Calculated properties

Mo2Mg6O9 [P-31m] / the RPA on the spins' coupling (on r2SCAN+U's orbitals) / E_AFM − EFM (RPA): -475 meV per magnetic atom